compound; space group; theory; remark; result
SnSc₂; P6₃/mmc; r2SCAN; -; "cell volume V 136.0 Å³; number of atoms in the cell 6"
IrSr₂; Fm-3m; TM; -; "cell volume V 372.5 Å³; number of formula units Z 4"
Ga₃P₂As; I-4m2; r2SCAN; -; "cell volume V 252.4 Å³; number of atoms in the cell 12"
C₁₂H₁₆Cs₂N₁₂O₁₆Zn; C2/m; r2SCAN+rVV10; -; cell volume V (Z = 2) 1227 Å³
Y₃N₂F₂; R-3m; r2SCAN+D4; -; cell volume V (hexagonal axes, 42 atoms) 591.4 Å³
PtNi₃Co₄W₄Ti₄; Immm; PBEsol; -; "cell volume V 414.4 Å³; number of atoms in the cell 32"
fluorite-type magnesium fluoride; Fm-3m; r2SCAN0; -; cell volume V (Z = 4) 116.6 Å³
2H-tungsten disulfide; -; MACE-MPA-0+D3(BJ) (machine-learned potential); -; "cell volume V 107.6 Å³; number of atoms in the cell 6; volume per atom 17.93 Å³"
ScNiMg₅LiO₈; P4/mmm; r2SCAN+U; -; "cell volume V (16 atoms) 150.2 Å³; volume per atom 9.390 Å³"
Sr₄Sb₃; I-43d; r2SCAN+rVV10; -; cell volume V (28 atoms) 983.4 Å³
CaRuO3; Pnma; PBEsol; doubtful; "cell volume V 221.6 Å³; number of formula units Z 4"
Nb2Co4Si3; P-3m1; LDA; -; "cell volume V 110.6 Å³; number of atoms in the cell 9"
SnAg₄Sb; P4/mmm; PET-OMat-S (machine-learned potential); -; cell volume V (6 atoms) 124.2 Å³
Hg2P2Se6; C2/c; r2SCAN+D4; -; cell volume V (40 atoms) 1032 Å³
PtPd₅Yb₂; I4/mmm; PET-OMat-S (machine-learned potential); -; "cell volume V 273.1 Å³; number of formula units Z 2; volume per atom 17.07 Å³"
Ge4Sn; C2/m; PET-OMat-S (machine-learned potential); -; cell volume V (20 atoms) 526.6 Å³
BAlP2; P-4m2; LDA; -; "cell volume V 61.65 Å³; number of atoms in the cell 4"
Hg₂Mg₃Se₅; I-4m2; r2SCAN; -; cell volume V (20 atoms) 551.1 Å³
AlGa₄In₂P₇; Imm2; LDA; -; "cell volume V 592.3 Å³; number of formula units Z 2"
cubic BiRb₃; -; r2SCAN; -; cell volume V (16 atoms) 729.9 Å³
CaC₁₂; P6/mmm; r2SCAN+rVV10; -; "cell volume V 123.2 Å³; number of atoms in the cell 13; volume per atom 9.480 Å³"
zinc blende ZnS; F-43m; PBEsol+D3(BJ); -; "cell volume V 149.7 Å³; number of atoms in the cell 8; volume per atom 18.72 Å³"
Al₂YInN₄; P3m1; PBE; -; "cell volume V 110.5 Å³; number of atoms in the cell 8; volume per atom 13.81 Å³"
GaNb₂Sb₃; P-4m2; OFR2; -; "cell volume V 120.5 Å³; number of formula units Z 1; volume per atom 20.08 Å³"
CrB-type strontium monosilicide; Cmcm; r2SCAN; -; "cell volume V 221.4 Å³; number of atoms in the cell 8; volume per atom 27.68 Å³"
Be2TeSe; Cmmm; LDA; -; "cell volume V 318.3 Å³; number of formula units Z 4"
TlAgSe₂; R-3m; r2SCAN+D3(BJ); -; "cell volume V (hexagonal axes) 274.6 Å³; number of formula units Z 3"
Na₅IO₆; C2/m; r2SCAN; -; "cell volume V 293.3 Å³; number of atoms in the cell 24"
Al₂InNiZn₂Ti₃; Amm2; r2SCAN; -; cell volume V (18 atoms) 277.4 Å³
L12 Pd₃Lu; -; r2SCAN; -; "cell volume V 66.78 Å³; number of atoms in the cell 4; volume per atom 16.69 Å³"
Nb₃Bi₇O₁₈; P1; r2SCAN; -; cell volume V (56 atoms) 822.1 Å³
calcium peroxide; Pa-3; HSE06; -; "cell volume V 160.1 Å³; number of formula units Z 4; volume per atom 13.34 Å³"